Calculated properties

According to r2SCAN meta-GGA, marcasite-type As₂Os has a b-axis hole effective mass of 0.78 mₑ, a hole effective mass along the a axis of 1.1 mₑ and a hole effective mass along c of 1.3 mₑ.

According to r2SCAN+U, Cu2Fe3Sb(PO4)6 (P1) has a mh* (8° from a) of 6.3 mₑ, a mh* (6° from b*) of 17 mₑ and a valence-band hole effective mass at an angle of 21° to the reciprocal axis c* of 35 mₑ.

According to r2SCAN meta-GGA, AgMgPt2O6 (Cmmm) has a b-axis hole effective mass of 1.9 mₑ, a hole effective mass along the a axis of 4.3 mₑ and a hole effective mass along c of 8.5 mₑ.

According to r2SCAN meta-GGA, Cu₃LiS₂ (Ibam, orthorhombic) has a hole effective mass along c of 0.57 mₑ, a hole effective mass along the a axis of 1.8 mₑ and a b-axis hole effective mass of 5.3 mₑ.

At the r2SCAN meta-GGA level, C₂Cs₂O₆Pd (C2/m, monoclinic) shows a b-axis hole effective mass of 1.5 mₑ.

At the r2SCAN meta-GGA level, sodium hexanitritoiridate(III) (R3̄m, rhombohedral) shows a mh* (ab plane) of 3.5 mₑ and a hole effective mass along c of 2.0 mₑ.

According to r2SCAN meta-GGA, AgBi2SbO6 (R3) has a mh* (ab plane) of 3.2 mₑ and a hole effective mass along c of 28 mₑ.

According to r2SCAN meta-GGA, AgCoH₆Rb₂ (P3̄m1, trigonal) has a hole effective mass along c of 5.0 mₑ.

At the r2SCAN+rVV10 level, InMnTe₃Y (P2₁/m, monoclinic) shows a mh* (5° from a) of 0.24 mₑ, a b-axis hole effective mass of 0.30 mₑ and a valence-band hole effective mass at an angle of 5° to the reciprocal axis c* of 3.7 mₑ.

According to r2SCAN+rVV10, C₈H₆Cd₂I₄N₄ (P2₁/c, monoclinic) has a b-axis hole effective mass of 2.0 mₑ, a valence-band hole effective mass at an angle of 6° to c of 5.9 mₑ and a hole effective mass at 6° from the normal to the bc plane of 25 mₑ.

According to r2SCAN+U, F₁₃V₆ (P1̄, triclinic) has a b-axis hole effective mass of 3.1 mₑ.

According to r2SCAN meta-GGA, AgF₄Na (I4/mcm, tetragonal) has a mh* (ab plane) of 2.8 mₑ and a hole effective mass along c of 6.3 mₑ.

At the r2SCAN+rVV10 level, C₁₁H₁₃BrO₃ (C2, monoclinic) shows a mh* (19° from a) of 12 mₑ, a b-axis hole effective mass of 16 mₑ and a valence-band hole effective mass at an angle of 19° to the reciprocal axis c* of 43 mₑ.

According to r2SCAN meta-GGA, AlGe₃KO₈ (Cm, monoclinic) has a mh* (19° from a) of 1.6 mₑ, a b-axis hole effective mass of 3.0 mₑ and a valence-band hole effective mass at an angle of 19° to the reciprocal axis c* of 3.4 mₑ.

According to r2SCAN+rVV10, La₃SbSe₆ (Cmc2₁, orthorhombic) has a hole effective mass along c of 1.5 mₑ, a hole effective mass along the a axis of 3.4 mₑ and a b-axis hole effective mass of 3.5 mₑ.

At the r2SCAN meta-GGA level, Ba₂Gd₂O₁₃Si₄ (C2/c, monoclinic) shows a b-axis hole effective mass of 6.3 mₑ and a hole effective mass along the a axis of 8.7 mₑ.

According to r2SCAN meta-GGA, CaPtO3 (P6322) has a mh* (ab plane) of 13 mₑ and a hole effective mass along c of 1.3 mₑ.